SbF₃ [P6₃/mmc, hexagonal] by r2SCAN => unit cell volume (Z = 2) 96.89 Å³
La2MoO6 [R-3] by PBE => unit cell volume (hexagonal axes) 552.0 Å³, number of atoms in the cell 27
BaSc2Te4 [Pnma] by r2SCAN+rVV10 => unit cell volume (Z = 4) 891.8 Å³
Ba₃Sr₃P₃I₂Cl [Cm, monoclinic] by PBEsol => unit cell volume 830.8 Å³, number of atoms in the cell 24
La2CuSi [P4/mmm] by MACE-MPA-0 (machine-learned potential) => unit cell volume (Z = 1) 99.82 Å³
Y₅Cu₂Te₂ (yttrium copper telluride) [Cmce, orthorhombic] by r2SCAN+rVV10 => unit cell volume 926.3 Å³, number of formula units Z 4
SmNbO4 [C2/c] by HSE06 => unit cell volume (24 atoms) 309.4 Å³
W-Fe compound WFe₃ [Pm3̄m, cubic] by OFR2 => unit cell volume 45.90 Å³, number of atoms in the cell 4